Calculated properties

Q: What does r²SCAN give for the (11-1) surface of fergusonite YNbO4 (C2/c) (ending in O over Y)?
A: The mean in-plane tensile surface stress is 1.0 N/m.

Task: estimate the r²SCAN result for a (021)-oriented surface of Ga2Mg5 (Ibam, #72) (terminated by Mg over Mg and MgGa2).
Answer: mean in-plane tensile surface stress 1.0 N/m

Q: What does r2SCAN+rVV10 give for a (01-13)-oriented surface of 1T-VS2 (terminated by S over V)?
A: The mean in-plane tensile surface stress is 0.5 N/m.

Task: estimate the r²SCAN result for the (010) surface of Ga4Al5 (Cmmm) (ending in Ga2Al over 3 Al).
Answer: mean in-plane tensile surface stress 1.8 N/m

Q: What does r²SCAN give for a (100)-oriented surface of Ga3Pd5 (Pbam, #55) (terminated by Pd over Ga)?
A: The mean in-plane tensile surface stress is 1.1 N/m.

Q: What does r²SCAN give for a (01-12)-oriented surface of Fe3VHf2 (R-3m, #166) (terminated by a half layer of VFe over Hf)?
A: The mean in-plane tensile surface stress is 1.9 N/m.

Q: What does r²SCAN give for a (100)-oriented surface of Cu4TiSc (P4/mmm, #123) (terminated by a half layer of ScCu2 over TiCu2)?
A: The mean in-plane tensile surface stress is 1.2 N/m.